Calculated properties

| Compound | Symmetry | System | Functional | Remark | Result |
|---|---|---|---|---|---|
| SrSi2 | P-3m1 | - | PET-OMAD-S (machine-learned potential) | - | GH 31.13 GPa; VRH Young's modulus 78.55 GPa; elastic constant C11 116.8 GPa; elastic constant C12 48.82 GPa; elastic constant C13 34.68 GPa; elastic constant C33 59.42 GPa |
| MgGa2GeN4 | I-42m | S incorporated on the N sublattice, 1-in-20 replacement | HSE06 | - | calculated max. energy gap near EF 3.105 eV; calculated electronic gap between occupied and empty levels 0.000 eV |
| NaAgZnF4 | Imma | - | r²SCAN + spin-orbit coupling | - | valence-band spin-splitting energy 0.00 meV; VB spin-splitting coefficient α 0.00 eV Å; conduction-band spin splitting 0.00 meV; spin-splitting parameter α of the conduction band 0.00 eV Å |
| CaCr2As2 | I4/mmm | - | r²SCAN | - | Bader partial charge averaged over Ca sites 1.46 e; Bader partial charge averaged over Cr sites 0.68 e; Bader partial charge averaged over As sites -1.41 e |
| Ca11(CN2)2N6 | P42/mnm | 300 K | r²SCAN | - | wavenumber below which vibrational modes carry 50% of the heat current 107 1/cm; wavenumber below which vibrational modes carry 90% of the heat current 258 1/cm |
| AgZn3Al4 | C2/m | - | r²SCAN | - | Ag 4d orbital occupancy per atom 9.8; centroid of the occupied Ag 4d PDOS (EF = 0) -5.68 eV; Zn 3d orbital occupancy per atom 10; centroid of the occupied Zn 3d PDOS (EF = 0) -7.98 eV; Al 3p orbital occupancy per atom 2.5; centroid of the occupied Al 3p PDOS (EF = 0) -4.49 eV |
| PtTeICl | P21/m | - | r²SCAN+rVV10 | - | mean Bader atomic volume of platinum 20.8 Å3; mean Bader atomic volume of tellurium 23.2 Å3; mean Bader atomic volume of iodine 31.4 Å3; mean Bader atomic volume of chlorine 28.3 Å3 |
| BaLa2NiO5 | Immm | - | r²SCAN+U | - | cell volume per atom 15.5 Å^3/atom |
| C3H4N6O | P21/c | - | r²SCAN+rVV10 | - | K0 16 GPa |
| In2GaAl3P6 | P31m | - | r²SCAN-L | - | heat of formation -0.55 eV per atom |
| LaZn3N3 | P63/mmc | - | r²SCAN | - | effective mass of electrons 0.20 m0 |
| Cd2BN2Cl | C2/c | - | optB88-vdW | - | lowest optical-branch frequency at the BZ center (negative for an imaginary mode) 50.03 1/cm |
| Cu2NiO3 | Pmmn | (100) surface, film 3.9 angstroms in thickness | PBEsol | not the ground state | net spin moment 0.32 μB/atom |
| K3AsS4 | I-43m | - | MN12-SX | - | calculated band gap 3.33 eV |
| BaHgSiSe4 | Ama2 | - | r²SCAN+rVV10 | - | heat of formation -1.05 eV per atom |
| monoclinic ZnWO4 | - | electron carriers | r²SCAN + spin-orbit coupling | - | Seebeck coefficient at 600 K and a carrier concentration of 1e+18 cm⁻³ -662 μV K⁻¹; Seebeck coefficient at 600 K and a carrier concentration of 1e+19 cm⁻³ -464 μV K⁻¹; Seebeck coefficient at 600 K and a carrier concentration of 1e+20 cm⁻³ -272 μV K⁻¹; Seebeck coefficient at 600 K and a carrier concentration of 1e+21 cm⁻³ -115 μV K⁻¹ |
| Cs2CeY2S6 | C2/m | - | r²SCAN+rVV10 | - | m* of holes at 11° from the a-axis 1.2 m0; hole effective mass along the b axis 2.0 m0; hole effective mass at 11 degrees from the direction perpendicular to the ab plane 6.5 m0 |
| C16H14O2 | P21 | - | r²SCAN+rVV10 | - | Bader partial charge averaged over C sites 0.09 e; Bader partial charge averaged over H sites 0.07 e; Bader partial charge averaged over O sites -1.17 e |
| perovskite KCoF3 | - | - | LDA | the same as without the splitting, since it is a metal in LDA | maximum phonon frequency at Γ with the non-analytical term correction 486 1/cm |
| tetragonal Pt3Ge (112) on top of cubic SiGe (110) | - | - | r²SCAN+rVV10 with HSE06 band edges | this method failed a lab check: a barrier's change between two metals on one substrate | Schottky barrier Φn 0.65 eV; Schottky barrier Φp 0.36 eV |
| alpha-SnTe | - | electron carriers | r²SCAN + spin-orbit coupling | The undoped crystal's own electrons and holes change the coefficient by 10 μV/K or more up to 10¹⁸ per cm³ at 300 K, up to 10¹⁹ at 600 K and up to 10²⁰ at 900 K, and the second set's often at heavier doping and lower temperature too. Those values, of which some even have their sign reversed, hang on the gap, and on giving electrons and holes the same relaxation time. r2SCAN usually makes a gap too narrow. HSE06 gives these bands a gap of 0.23 eV | Seebeck coefficient at 900 K and a carrier concentration of 1e+19 cm⁻³ -21 μV K⁻¹; Seebeck coefficient at 900 K and a carrier concentration of 1e+20 cm⁻³ -237 μV K⁻¹; Seebeck coefficient at 900 K and a carrier concentration of 1e+21 cm⁻³ -163 μV K⁻¹ |
| Y3Zn2Ga7 | Cmmm | - | r²SCAN | - | orbital-resolved DOS at EF for Y 4d (eV⁻¹ per Y atom) 0.72; orbital-resolved DOS at EF for Zn 3d (eV⁻¹ per Zn atom) 0.022; orbital-resolved DOS at EF for Ga 4s (eV⁻¹ per Ga atom) 0.048; orbital-resolved DOS at EF for Ga 4p (eV⁻¹ per Ga atom) 0.24 |
| AuF3 | P6122 | - | r²SCAN+rVV10 and r²SCAN | - | band center of the strongest IR absorption 602 1/cm; maximum IR mode intensity 225 km/mol; summed IR intensity ΣI_IR 550 km/mol; ωLO,max 643 1/cm |
| CoRh | Amm2 | cell parameters taken from FeCo | MACE-MPA-0 (machine-learned potential) | without LO-TO splitting | top zone-centre optical mode 308 1/cm |
| ordered MgAl0.5In1.5Se4 | R-3m | - | AK13 | - | hole effective mass mh* harmonically averaged over directions 0.829 m0 |
| Au2InSn | Pmmn | (100) surface, film 4.2 angstroms in thickness | r²SCAN+SOC | - | D(E) averaged from about 0.2 eV below to about 0.2 eV above EF 0.425 states/eV per atom |
| Ca2Ir2Ga3 | C2/m | Ir-193 Mossbauer data | r²SCAN | - | Ir IS vs. Ir metal 0.45 mm/s |
| Be2BO2(BO3) | Ima2 | - | r²SCAN | - | calculated band gap 6.14 eV |
| KPbIrH6 | P3m1 | - | PBEsol | doubtful | hole effective mass mh* harmonically averaged over directions 1.321 m0 |
| CaMg5 | F-43m | - | r²SCAN | - | electric field gradient (EFG) Vzz at calcium nuclei 0.00 ×10²¹ V/m² |
| In6WO12 | R-3 | +3% (0001) biaxial strain | PBEsol | - | static k value 70.9 |
| MnCo3 | I4/mmm | - | r²SCAN | - | orbital-resolved DOS at EF for Mn 3d (eV⁻¹ per Mn atom) 0.31; orbital-resolved DOS at EF for Co 3d (eV⁻¹ per Co atom) 0.78 |